{"formula": "ReOs4Al3", "sg": "Im-3m", "xc": "DFT-r2SCAN", "cell volume [Å³]": 220.8, "number of atoms in the cell": 16}
{"formula": "ScZr4TiSn4", "sg": "P4/m", "xc": "HISS+SOC", "unit cell volume [Å³]": 221.0, "number of atoms in the cell": 10}
{"formula": "Cs2KSc(BO3)2", "sg": "P21", "xc": "DFT-r2SCAN", "volume of the conventional unit cell (24 atoms) [Å³]": 439.7}
{"formula": "Mg3Zr", "sg": "P-6m2", "xc": "DFT-r2SCAN", "volume of the unit cell (4 atoms) [Å³]": 89.24, "volume per atom [Å³]": 22.31}
{"formula": "Cu3HfS4", "sg": "Amm2", "xc": "DFT-r2SCAN", "unit cell volume [Å³]": 286.1, "number of formula units Z": 2}
{"formula": "TiMo2SSe5", "sg": "P3m1", "xc": "r2SCAN+rVV10", "cell volume (9 atoms) [Å³]": 184.8}
{"formula": "InGaPSb", "sg": "R3m", "xc": "PET-MAD-S 1.6 (machine-learned potential)", "volume of the conventional unit cell (hexagonal axes) [Å³]": 328.3, "number of formula units Z": 3}
{"formula": "Ti4WRh3", "sg": "P4/mmm", "xc": "DFT-PBEsol", "cell volume V [Å³]": 117.5, "number of atoms in the cell": 8}
{"formula": "Fe2Pd3Ni", "sg": "C2/m", "xc": "PET-OMat-S (machine-learned potential)", "conventional cell volume (12 atoms) [Å³]": 155.2, "volume per atom [Å³]": 12.93}
{"formula": "Sn2Ta2O7", "sg": "C2/m", "xc": "PET-OMat-S (machine-learned potential)", "cell volume V (22 atoms) [Å³]": 315.0}
{"formula": "Pb3HgO4", "sg": "P4/mmm", "xc": "rVV10", "cell volume [Å³]": 141.7, "number of atoms in the cell": 8}
{"formula": "Lu15In4NbN20", "sg": "R3m", "xc": "DFT-r2SCAN", "unit cell volume (hexagonal axes) [Å³]": 1554, "number of atoms in the cell": 120}
{"formula": "In2GaSb3", "sg": "Imm2", "xc": "DFT (LDA)", "unit cell volume (Z = 2) [Å³]": 380.1}
{"formula": "ZnPbTe2", "sg": "P4/mmm", "xc": "SG4", "volume of the unit cell (Z = 1) [Å³]": 112.5}
{"formula": "MgZn2O3", "sg": "Cm", "xc": "DFT-PBEsol", "unit cell volume [Å³]": 284.4, "number of formula units Z": 4}
{"formula": "RhTeCl", "sg": "P63mc", "xc": "r2SCAN+rVV10", "unit-cell volume [Å³]": 139.2, "number of atoms in the cell": 6, "volume per atom [Å³]": 23.20}
{"formula": "IrCo6", "sg": "R-3", "xc": "DFT-PBEsol", "conventional cell volume (hexagonal axes, 21 atoms) [Å³]": 229.7}
{"formula": "RhCo2Ni", "sg": "P3m1", "xc": "PET-OMat-S (machine-learned potential)", "unit cell volume [Å³]": 47.39, "number of atoms in the cell": 4}
{"formula": "Pt2Zn2Ga", "sg": "P-3m1", "xc": "DFT-r2SCAN", "unit cell volume [Å³]": 80.80, "number of atoms in the cell": 5, "volume per atom [Å³]": 16.16}
{"formula": "InAl2N3", "sg": "P-3m1", "xc": "DFT-r2SCAN", "cell volume (Z = 1) [Å³]": 58.14}
{"formula": "Co7Fe", "sg": "Imm2", "xc": "DFT-PBEsol", "cell volume [Å³]": 167.6, "number of formula units Z": 2}
{"formula": "YCu2Si2", "sg": "Fmmm", "xc": "DFT-HSE06", "conventional cell volume [Å³]": 314.9, "number of atoms in the cell": 20}
{"formula": "AgGaTe2", "sg": "I-42d", "xc": "SevenNet-l3i5 (machine-learned potential)", "unit cell volume [Å³]": 507.8, "number of atoms in the cell": 16}
{"formula": "CaRu2", "sg": "P63/mmc", "xc": "DFT-PBEsol", "cell volume V [Å³]": 205.3, "number of atoms in the cell": 12, "volume per atom [Å³]": 17.11}